Task: estimate the r2SCAN result for LuRhSn (No. 189).
Answer: color coordinate L* 74, CIELAB a* (+ red, − green) -4, CIELAB yellow-blue coordinate b* -1 and CIELAB chroma C* 4

Q: What does r2SCAN give for Ta on W's site next to a vacancy of Se in 2H-WSe2 (P63/mmc)?
A: The lowest obtained energy ΔE_min at 4.14 Å defect spacing and charge -1, measured from the closest-pair configuration is 0.02 eV, the lowest obtained energy ΔE_min at 4.81 Å defect spacing and charge -1, measured from the closest-pair configuration is 0.08 eV and the lowest obtained energy ΔE_min at 5.28 Å defect spacing and charge -1, measured from the closest-pair configuration is 0.05 eV.

Task: estimate the r2SCAN result for Y3CuSe2 (C2/m).
Answer: Re(ε) at 633 nm -0.40 and imaginary permittivity ε″ at 633 nm 6.9

Task: estimate the r2SCAN result for a (010)-oriented CrIrNi surface (No. 11) (4.2 Å film).
Answer: D(E) averaged from about 0.2 eV below to about 0.2 eV above E_F 1.066 states/eV per atom

Q: What does r2SCAN give for Na2RaSn (No. 59)?
A: The wavelength of the reflectance dip is 470 nm and the minimum reflectance of the dip is 46 %.

Task: estimate the r2SCAN+U result for Na10Co4O9 (No. 2).
Answer: stiffness matrix element C11 91.8 GPa, stiffness matrix element C12 39.2 GPa, stiffness matrix element C13 44.8 GPa, stiffness matrix element C22 98.3 GPa, stiffness matrix element C23 35.3 GPa and stiffness matrix element C33 82.4 GPa

Q: What does the RPA on formation and cohesion (on r2SCAN's orbitals) give for SeOF2 (No. 29)?
A: The RPA cohesive energy is 2.96 eV/atom and the formation energy in the random phase approximation is -1.39 eV/atom.

Q: What does r2SCAN+rVV10 give for C28H22Cl2CuN6O2S2 (No. 2)?
A: The electron effective mass for density of states calculations is 7.2 m₀, the N_C (300 K) is 4.9e+20 per cm³, the energy separation to the next conduction band of the same spin is 0.91 eV, the spin splitting between the conduction band edges is 0.99 eV, the hole effective mass is 8.0 m₀ and the effective hole mass for density of states calculations is 4.2 m₀.

Task: estimate the r2SCAN result for BaCaZn2Ge2 (No. 164).
Answer: occupation n_5p per Ba atom 6.0, occupied Ba 5p band center relative to the Fermi level -13.95 eV, occupation n_3d per Zn atom 10, occupied Zn 3d band center relative to the Fermi level -7.66 eV, occupation n_4s per Ge atom 1.7 and occupied Ge 4s band center relative to the Fermi level -8.46 eV

Q: What does HSE06 give for a (110)-oriented AgGaSeS surface (No. 24) (outermost layer S, subsurface AgGa, from the bulk band edges)?
A: The surface ionization energy is 6.3 eV.

Task: estimate the r2SCAN result for LaGa3(BO3)4 (No. 155).
Answer: stiffness matrix element C11 341 GPa, stiffness matrix element C12 212 GPa, stiffness matrix element C13 112 GPa, stiffness matrix element C33 222 GPa, stiffness matrix element C44 55.9 GPa and stiffness matrix element C14 15.9 GPa

Q: What does HSE06 give for the Si_Hf–Ti_Hf pair in HfSiO4 (No. 141) (remark: the host may rearrange around Si_Hf–Ti_Hf(+2); the host may rearrange around Si_Hf(+2))?
A: The E_bind for (Si_Hf–Ti_Hf)^{••} formed from Si_Hf^{••} + Ti_Hf^{×} (energy released on pairing) is 0.43 eV.

Q: What does HISS give for a (010)-oriented Ti4W surface (No. 11) (9.1 Å film)?
A: The D(E) averaged from about 0.2 eV below to about 0.2 eV above E_F is 0.774 states/eV per atom.

Q: What does HSE06+SOC give for CoSbP (No. 14)?
A: The 300 K thermoelectric power (TEP) without doping is 214 uV/K, the 600 K thermoelectric power (TEP) without doping is 128 uV/K and the 900 K thermoelectric power (TEP) without doping is 96 uV/K.

Task: estimate the PBEsol result for WFe4 (No. 139).
Answer: min. optical phonon freq. at Γ (imag. as negative) 138.5 cm⁻¹

Task: estimate the r2SCAN+rVV10 result for P42/mnm TaO2(100) on Pm-3m Ti3AlC(111).
Answer: work of separation W_sep 3.04 J/m^2, shortest interatomic distance across the interface 1.98 Å and CPD -1.22 eV

Q: What does r2SCAN+rVV10 give for SrSe2 (I4/mcm)?
A: The shear modulus G is 28.4 GPa, the elastic modulus (E) is 71.0 GPa, the Poisson's ratio σ is 0.25, the crystallographic density D_x is 4.97 g/cc, the modulus of hydrostatic compression is 47.0 GPa and the A^U is 0.96.

Q: What does rev-vdW-DF2 give for C6H4ClNO (P21) (+2% biaxial strain in the (100) plane) (remark: doubtful)?
A: The conduction-band effective mass is 3.95 m₀.

Q: What does r2SCAN+rVV10 give for ZnGeP2(101)/ZnGeAs2(101), lattice match 2 (remark: not checked against measurements)?
A: The E_v(ZnGeP2) - E_v(ZnGeAs2) is -0.45 eV and the E_c(ZnGeP2) - E_c(ZnGeAs2) is 0.35 eV.

Task: estimate the LDA (VWN) result for GdSH (No. 187).
Answer: directionally averaged hole effective mass (harmonic mean) 0.144 m₀ and max. atomic spin moment m_s 6.958 μB

Task: estimate the PBEsol result for TiFe4Zn (No. 216) (remark: doubtful).
Answer: E_form -0.2 eV/atom

Task: estimate the r2SCAN with HSE06 band edges result for C_O in AgIr(SO4)2 (No. 12) (site 8j at 0.02 0.26 0.29, in the growth that favours it most).
Answer: defect formation energy with E_F halfway between the VBM and CBM 4.54 eV

Task: estimate the r2SCAN result for a (001) film of ScZnIn2 (about 7 Å thick ({0001} on the underlying hexagonal axes)).
Answer: workfunction 4.0 eV

Task: estimate the LAK result for Rb4CaCdSn2 (No. 12) (remark: doubtful: it includes the strain energy of another functional's geometry).
Answer: mixing energy relative to Rb2CdSn and Rb2CaSn in the Cmcm structure -19.13 meV per atom

Q: What does PBEsol give for RbK2TiCl6 (No. 148)?
A: The Voigt–Reuss–Hill shear modulus is 5.99 GPa, the VRH-averaged elastic modulus E is 16.05 GPa, the C11 is 30.36 GPa, the C12 is 15.23 GPa, the C13 is 10.49 GPa and the C33 is 21.49 GPa.

Task: estimate the HSE06+SOC result for conduction electrons in BiCu2AlSe4 (No. 121).
Answer: highest power factor normalised by the relaxation time at 600 K with a Seebeck coefficient of magnitude no less than 100 microvolts per K 11 ×10¹⁰ W/(m K² s)

Q: What does r2SCAN give for La4AuGeO (Cmcm)?
A: The width of the hyperbolic region is 0.00 eV and the interband ε_2 averaged over 800–2500 nm is 31.

Task: estimate the r2SCAN result for ErWB4 (No. 55).
Answer: stiffness matrix element C44 217 GPa, stiffness matrix element C55 215 GPa and stiffness matrix element C66 225 GPa

Q: What does r2SCAN with HSE06 band edges give for N on S's site in CuHg2BS4 (I-4) (in the growth that favours it most)?
A: The defect formation energy with E_F halfway between the VBM and CBM is 3.76 eV.

Task: estimate the r2SCAN result for V5Ru2Rh (I4/mmm).
Answer: volume-normalised absorption cross-section of a small spherical particle in water over 400–700 nm 8.2 μm²/μm³ and volume-normalised absorption cross-section of a small spherical particle in water over 700–1350 nm 3.3 μm²/μm³

Task: estimate the r2SCAN+rVV10 with HSE06 band edges result for Fe_i in galena (PbS) (in the growth that favours it most) (remark: further charges may be stable).
Answer: formation energy at the VBM for charge state +3 0.55 eV, formation energy at the VBM for charge state +2 0.69 eV and formation energy at the VBM for charge state +1 1.40 eV

Q: What does PBEsol+U+SOC give for Zn4SSe2Te (P-4m2)?
A: The min. optical phonon freq. at Γ (imag. as negative) is 50.45 cm⁻¹.